compound & functional & remark & Allen-Feldman thermal conductivity (600 K) [W/(m K)] \\
\hline
amorphous hafnium titanium silicon yttrium oxide (Ti/(Hf+Ti+Si+Y) = 0.21, Si/(Hf+Ti+Si+Y) = 0.11, Y/(Hf+Ti+Si+Y) = 0.1) & r²SCAN+rVV10 & a learned potential made the glass; this method failed its lab check; its conductivities tend to be low & 0.962 \\